Computed values

Cu1 Ge4 S2 Se3 (R3m) / DFT (PBEsol) / formation energy: -0.21 eV per atom
Ba1 Ni2 P4 (Fddd) / r2SCAN meta-GGA / formation energy: -0.73 eV per atom
Cr1 Fe5 O24 P6 (R3) / r2SCAN+U / formation energy: -2.20 eV per atom
Co1 Ge1 Ti1 (P6_3/mmc) / DFT (PBEsol) / formation energy: -0.62 eV per atom
C3 Nb2 Zr2 (C2/m) / r2SCAN+rVV10 / formation energy: -0.89 eV per atom
ZnFeCrO4 (Imma) / HSE06 hybrid DFT / formation energy: -1.95 eV per atom
As1 Co1 Mn1 (Pnma) / r2SCAN meta-GGA / formation energy: -0.29 eV per atom
Mn4Pd (I4/mmm) / PET-OMat-S (machine-learned potential) (remark: not the ground state) / formation energy: 0.02 eV per atom
chalcopyrite CdGeP2 (I-42d) / r2SCAN-L / formation energy: -0.15 eV per atom [measured: formation enthalpy = -97.2 kJ/mol]
TaW3 (Immm) / optB86b-vdW (remark: doubtful: it includes the strain energy of another functional's geometry) / formation energy: -0.09 eV per atom
Mo1 W7 (Im-3m) / r2SCAN meta-GGA / formation energy: 0.01 eV per atom
Ga1 Ir1 Mn1 Pt1 (I-4m2) / r2SCAN meta-GGA / formation energy: -0.61 eV per atom
Na3 Np4 O12 (R-3) / r2SCAN+U / formation energy: -2.90 eV per atom
NiAl5 (I4/mcm) / r2SCAN meta-GGA / formation energy: -0.25 eV per atom
As1 Hg1 (R-3m) / r2SCAN+rVV10 / formation energy: 0.04 eV per atom
Li2GeO3 (Cmc21) / vdW-DF2 / formation energy: -2.18 eV per atom
Al1 P1 Se4 (P-42c) / r2SCAN+rVV10 / formation energy: -0.47 eV per atom
B1 Be1 Ta1 (I4_1md) / r2SCAN meta-GGA / formation energy: -0.73 eV per atom
Hf2Pb2C (R-3m) / r2SCAN meta-GGA / formation energy: -0.52 eV per atom
B4 Os4 Sm1 (P4_2/n) / r2SCAN meta-GGA / formation energy: -0.44 eV per atom
α-WB (I4_1/amd) / rev-vdW-DF2 / formation energy: -0.36 eV per atom [measured: formation enthalpy = -71.1 kJ/mol (tetragonal, 298 K)]
B4 Gd1 Mo1 (Pbam) / r2SCAN meta-GGA / formation energy: -0.64 eV per atom
TaVC2 (R-3m), no spin / r2SCAN meta-GGA / formation energy: -0.58 eV per atom
BaCaAg2As2 (P-3m1) / AM05 (remark: doubtful: it includes the strain energy of another functional's geometry) / formation energy: -0.77 eV per atom